With a calculation of effective masses (r2SCAN on HSE06's structure, without spin-orbit coupling), we obtain for Ba2LuBiO6 (Fm-3m) a m<sub>h</sub>* along the lightest direction of 1.16 mₑ, a largest principal effective mass of holes of 1.16 mₑ, a splitting between the top two valence bands at the VBM of 0.00 eV, a minimum interband spacing to the next-higher band over near-edge electron states of 2.63 eV and a minimum energy spacing between the highest and second-highest valence bands near the band edge of 0.00 eV.
Calculations on CdBe<sub>4</sub>Te<sub>5</sub> (cadmium beryllium telluride) (I-4) with r2SCAN yield a crystal density of 5.27 g/cm^3, a signed distance to the hull of all other phases (positive above) of 26 meV per atom and a cohesive energy per atom of 3.22 eV atom⁻¹.
With PBEsol, we obtain for MgSSeZn (P3m1) (under 1.5 GPa pressure) an a-axis lattice constant of 3.938 Å, a unit-cell edge length c of 6.533 Å, a crystal density of 3.798 g/cm^3, an avg. NN distance r<sub>NN</sub> of 2.400 Å, a smallest first-neighbour distance of selenium of 2.422 Å and a distance from Se to its farthest first-shell neighbor of 2.485 Å.
Calculations on K<sub>2</sub>Ag<sub>3</sub>Mn<sub>3</sub>Te<sub>6</sub> (potassium silver manganese telluride) (Imm2) with r2SCAN+rVV10 yield a cell volume per atom of 30.7 Å³/atom.
With GFN1-xTB (tight binding), we obtain for Ti<sub>3</sub>NbN<sub>4</sub> (titanium niobium nitride) (P4/mmm) a lowest zone-centre optic mode frequency (negative when imaginary) of 119.5 cm-1.
Measurements on NbC (Fm-3m) find a formation enthalpy of -33 kcal/mol (NaCl type, 298 K). Calculations on rock-salt NbC (Fm-3m) with PBEsol yield a ΔH<sub>f</sub> of -0.64 eV atom⁻¹.
Calculations on alpha-GaLiO<sub>2</sub> with PBEsol (remark: without LO-TO splitting) yield a highest phonon wavenumber at q = 0 (without LO–TO splitting) of 565 cm-1.
Calculations on V5IrSi2 (P-4m2) with r2SCAN yield a cell volume per atom of 12.8 Å³/atom.
In the lab, K2NaGaAs2 (Ibam) shows a density of 3.25 g/cm³ (X-ray density). With r2SCAN, we obtain for K<sub>2</sub>NaGaAs<sub>2</sub> (potassium sodium gallium arsenide) (Ibam) a crystal density of 3.25 g/cm^3 and a cohesive energy per atom of 2.54 eV atom⁻¹.
Calculations on CdPbSe<sub>2</sub> (cadmium lead selenide) (P-4m2) with PBE yield a conduction-band effective mass of 0.30 mₑ.
Calculations on LaYCI2 (R3m) with BEEF-vdW yield a ΔH<sub>f</sub> of -0.94 eV atom⁻¹.
Calculations on NiPtTe2 (R3m) with r2SCAN+rVV10, from the Fermi surface yield an average plasma frequency of 5.66 eV.